DFT results

DFT (PBEsol) predicts that SrAg2PbS4 in #121 (-0.75% axial strain in the [100] direction) has a lowest ω_opt(Γ) (< 0 if imaginary) of 52.07 cm^-1.

PET-OMat-S (machine-learned potential) gives In4NP2Sb in #156 a lowest ω_opt(Γ) (< 0 if imaginary) of 27.20 cm^-1.

r2SCAN meta-GGA predicts that Sc4PSb3 in Cmmm has a lowest ω_opt(Γ) (< 0 if imaginary) of 83.20 cm^-1.

EAM (force field) predicts that TiAu5 in #65 (under 5 GPa pressure) has a lowest ω_opt(Γ) (< 0 if imaginary) of 72.97 cm^-1.

DFT (PBEsol) predicts that Cu2ZnSiS2Te2 in C2 has a lowest ω_opt(Γ) (< 0 if imaginary) of 63.93 cm^-1.

r²SCAN+D4 gives ordered Ba0.5Sr0.5O2 in #65 a lowest ω_opt(Γ) (< 0 if imaginary) of -81.81 cm^-1, an ε∞ (isotropic average) of 3.245 and a n∞ (orientational average) of 1.802.

PET-OMat-S (machine-learned potential) gives Y2Rh2In in #71 a lowest ω_opt(Γ) (< 0 if imaginary) of 84.61 cm^-1.

r2SCAN meta-GGA predicts that CdScGaSe2Te2 in #5 has a lowest ω_opt(Γ) (< 0 if imaginary) of 42.62 cm^-1, an ε∞ (isotropic average) of 6.621 and a n∞ (orientational average) of 2.573.

PET-OMat-S (machine-learned potential) gives AuSb in #11 a lowest ω_opt(Γ) (< 0 if imaginary) of 27.80 cm^-1.

rVV10 gives GaSe in #194 (at the lattice parameters of GaS) a lowest ω_opt(Γ) (< 0 if imaginary) of 32.62 cm^-1.

PET-MAD-S 1.6 (machine-learned potential) gives Hf2GaBi3 in #115 ((001) biaxial strain, ε∥ = -4.5%, ε⊥ = 0) a lowest ω_opt(Γ) (< 0 if imaginary) of 63.38 cm^-1.

HSE12 predicts that rhombohedral Sb in R-3m has a lowest ω_opt(Γ) (< 0 if imaginary) of 136.7 cm^-1.